1. Ba₃Ca₄H₁₂BrCl (space group #107): r²SCAN magnetic moment per formula unit 0.00 μB
2. CoCu₆ (space group #148): r²SCAN (remark: another spin order may be lower) net magnetic moment 1.87 μB per formula unit
3. FePdP (space group #129): GGA-PBEsol (remark: doubtful: two programs disagree under PBEsol) magnetic moment 0.37 μB per formula unit
4. tetrataenite (NiFe): GGA-PBE total spin moment per formula unit 3.15 μB